Computed values

[SevenNet-0+D3(BJ) (machine-learned potential)] GaInO3 (space group Cm): unit cell volume (Z = 4) = 245.6 Å³
[PET-OMAD-S (machine-learned potential)] Ta2Mo5 (space group C2/m): unit cell volume (Z = 2) = 222.7 Å³
[PBEsol] NaCl-type yttrium monosulfide: unit cell volume (8 atoms) = 162.7 Å³, volume per atom = 20.34 Å³
[PBE] ordered Zr1.5Ti0.5O3S (space group Pm): unit cell volume = 176.3 Å³, number of atoms in the cell = 12
[PBEsol] Ga3N2As (space group I-4m2): unit cell volume (Z = 2) = 174.6 Å³, volume per atom = 14.55 Å³
[HSE06] MoPtTi (space group Cmmm): unit cell volume (Z = 4) = 184.3 Å³
[r²SCAN] Ba3Ir2O9 (space group R-3c): unit cell volume (hexagonal axes) = 1225 Å³, number of formula units Z = 6, volume per atom = 14.58 Å³
[PET-MAD-S 1.6 (machine-learned potential)] rock-salt lithium fluoride: unit cell volume (8 atoms) = 64.25 Å³, volume per atom = 8.032 Å³
[r2SCAN+U+rVV10] RbMnSeCl6 (space group P1): unit cell volume (Z = 1) = 257.6 Å³
[r²SCAN] Ti3Rh2Cu (space group P4/mmm): unit cell volume (Z = 1) = 87.54 Å³
[r²SCAN] CaCu5Al7 (space group Imm2): unit cell volume = 381.7 Å³, number of atoms in the cell = 26
[LDA] K2SCl4I2 (space group I4/mmm): unit cell volume (18 atoms) = 485.1 Å³
[PET-OMat-S (machine-learned potential)] RbScO2 (space group P63/mmc): unit cell volume = 120.4 Å³, number of atoms in the cell = 8
[PET-OMat-S+D3(BJ) (machine-learned potential)] CdHgZn2S4 (space group Cm): unit cell volume (16 atoms) = 357.8 Å³
[r2SCAN+U] MnP2O7 (space group Pa-3): unit cell volume (Z = 4) = 488.8 Å³
[r2SCAN+rVV10] Nd2MnTe7 (space group Cmcm): unit cell volume = 1261 Å³, number of formula units Z = 4, volume per atom = 31.53 Å³